DFT results

AuLiCs2F6 (space group I4/mmm, tetragonal), +6.75% shear strain between [110] and [001]
functional: r2SCAN+D3(BJ)
frequency of the lowest Γ-point optical mode (negative values denote imaginary frequencies): 59.59 cm^-1
average high-frequency dielectric constant: 2.619
polarization-averaged long-wavelength refractive index: 1.618

Pu3PaCs3Se8 (space group R-3m, rhombohedral)
functional: r2SCAN+rVV10
electron band mass: 44.00 m_e

Ag3SO4F (space group P-43m, cubic)
functional: r2SCAN with spin–orbit coupling
remark: The undoped crystal's own electrons and holes change the coefficient by 10 μV/K or more up to 10¹⁸ per cm³ at 900 K, and the second set's often at heavier doping and lower temperature too. Those values hang on the gap, and on giving electrons and holes the same relaxation time. r2SCAN usually makes a gap too narrow. HSE06 gives these bands a gap of 2.55 eV
ni(900 K): 1.1e+17 cm^-3

PtSTe (space group F-43m, cubic)
functional: r2SCAN0
calculated lowest direct bandgap: 2.221 eV

Al3P2Sb (space group I-4m2, tetragonal)
functional: PET-MAD-S 1.6+D3(BJ) (machine-learned potential)
mean atomic volume: 22.9 Å3/atom

S4N2 (space group P42nm)
functional: r²SCAN
mean atomic volume: 21.1 Å3/atom

GaCuPdIr (space group F-43m, cubic), 193Ir nuclear gamma resonance (NGR) spectrum
functional: r²SCAN
iridium isomer shift referenced to metallic iridium: -1.19 mm/s
Mössbauer quadrupole splitting of iridium: 0.00 mm/s

Pu2CeK3O9 (space group Cm, monoclinic)
functional: r²SCAN
me* at 11° from [101]: 11 m_e
me* at 24° from c: 14 m_e
electron m* (∥ b): 28 m_e

Ga2Mg4Ca (space group P4_2/mnm, tetragonal)
functional: r²SCAN
number of electrons in occupied 4s states per Ga atom: 1.7
mean energy of the filled gallium 4s states measured from the Fermi level: -6.24 eV
number of electrons in occupied 4p states per Ga atom: 3.8
mean energy of the filled gallium 4p states measured from the Fermi level: -1.92 eV

monoclinic ZrO2 (space group P21/c), Cl on O's site next to interstitial O
functional: HSE06
remark: shallow levels aren't counted
lowest stable charge state q_min: -2 e

ZnTi4GeN2 (space group P-6m2, hexagonal)
functional: r²SCAN
450 nm reflectance: 48 %
550 nm reflectance: 51 %
633 nm reflectance: 53 %
650 nm reflectance: 54 %

C22H18O6 (space group C2, monoclinic)
functional: r2SCAN+rVV10 shifted to the HSE06 gap
long-wavelength index of refraction: 1.85
electronic contribution to the dielectric constant: 3.44
589 nm refractive index: 1.94
long-wavelength birefringence: 0.404
double refraction for 589 nm light: 0.486
Abbe value: 13

Ti17O47 (space group P2/m)
functional: MS-B86bl
calculated E_gap: 0.00 eV

Hf7Ca2O16 (space group R-3, rhombohedral), fluorine on the oxygen site, site 18f at 0.01 0.29 0.96, in the growth that favours it most
functional: r2SCAN with HSE06 band edges
remark: further charges may be stable
formation energy (EF = Eg/2): -0.92 eV

Dy2SeS(01-12) slab (space group R3m, rhombohedral)
functional: RPBE
E_ads(N) from RPBE: -0.86 eV

Cmc21 Zn2PN3(100) on Cmc21 Si2N2O(110)
functional: r2SCAN+rVV10
work of separation W_sep: 2.88 J/m2
shortest film–substrate distance: 1.78 Å
interface dipole: -1.35 eV

SrLaGa2 (space group P21/m), (010) surface, 10.8 Å film
functional: r2SCAN+SOC
density of states within about 0.2 eV of the Fermi energy: 0.846 states/eV per atom

LaFI2, two-dimensional crystal, two layers, turned 180°, I over La
functional: r²SCAN
IP: 6.78 eV

CrMgO4 (space group C2/m, monoclinic)
functional: r²SCAN
stiffness matrix element C11: 163 GPa
stiffness matrix element C12: 78.6 GPa
stiffness matrix element C13: 52.5 GPa
stiffness matrix element C22: 148 GPa
stiffness matrix element C23: 47.5 GPa
stiffness matrix element C33: 196 GPa

HgCd2Te2Se (space group Cmc21), electrons
functional: HSE06 with spin–orbit coupling
(S²σ/τ)_max at T = 300 K: 1.0 ×10¹⁰ W/(m K² s)
(S²σ/τ)_max at T = 600 K: 2.8 ×10¹⁰ W/(m K² s)
(S²σ/τ)_max at T = 900 K: 5.1 ×10¹⁰ W/(m K² s)

Al3Fe (space group P4_2/mnm, tetragonal)
functional: r²SCAN
calculated minimum vertical gap between the valence and conduction bands: 0.88 eV

FeNi2S4 (space group Imma, orthorhombic)
functional: r²SCAN
nearest-neighbour bond length d(Ni–S): 2.15 Å
nearest-neighbour bond length d(Fe–S): 2.26 Å

SrHf0.625Zr0.375O3 (space group I4/mcm, tetragonal), substitutionally disordered alloy
functional: HSE06
remark: The cell didn't keep the structure that is given, since the atoms of one kind of site moved 0.35 Å together, so its values are those of a distorted form
calculated band gap with SOC: 5.46 eV
calculated minimum vertical gap between the valence and conduction bands: 5.74 eV

GaScMgO4 (space group Imma, orthorhombic), zirconium on the scandium site
functional: r2SCAN with HSE06 band edges
remark: further charges may be stable
unpaired-spin count for q = +1: 0.00
unpaired-spin count for q = 0: 1

C13H14N6O6 (space group P-1)
functional: r2SCAN+rVV10
energy above the convex hull: 183 meV atom⁻¹
crystal binding energy relative to isolated atoms: 4.96 eV/atom
density: 1.68 g/cc

Y4GaInAs6 (space group Cm, monoclinic)
functional: HISS
calculated lowest direct bandgap: 0.186 eV

VZn2Se4 (space group I-4, tetragonal), +2.4% biaxial strain in the (001) plane, other dimensions held
functional: HSE06
magnetic moment per atom: 0.14 μB per atom

MgB4O7 (space group Cmcm), at 600 K
functional: r²SCAN
phonon thermal conductivity: 15 W/m·K
isotopically pure κph: 15 W/m·K
lattice thermal conductivity κL for 100 nm grains: 11 W/m·K
lattice heat diffusivity: 3.4 mm²/s
CV per unit volume: 4.36 MJ/(m³ K)
heat-capacity-weighted anharmonic linewidth-to-frequency ratio in percent: 1.6

K7CaY2B15O30 (space group R32)
functional: HSE06
calculated E_gap: 6.15 eV

Zr2CSi(100) slab (space group Pmn2_1, orthorhombic), 9.6 Å film
functional: TM
density of states within about 0.2 eV of the Fermi energy: 0.355 states/eV per atom

Ca2Bi2O5 (space group P-1), (010) surface, ending in CaBi over BiO
functional: r²SCAN
specific surface energy: 0.81 J/m2

IrSi4P4 (space group P1, triclinic)
functional: r²SCAN
interband contribution to ε2 at 0.5 eV: 46
interband contribution to ε2 at 0.75 eV: 19
interband contribution to ε2 at 1 eV: 9.0
interband contribution to ε2 at 1.25 eV: 5.9
interband contribution to ε2 at 1.5 eV: 4.0
interband contribution to ε2 at 2 eV: 1.8